DFT results

At the PET-MAD-S 1.6 (machine-learned potential) level, Y2ScInN4 (space group I-4m2) shows a cell volume V of 214.4 Å³ and a number of atoms in the cell of 16.

According to r2SCAN+rVV10, C10H18O10Sr (space group P-1) has a unit-cell volume (Z = 2) of 697.3 Å³.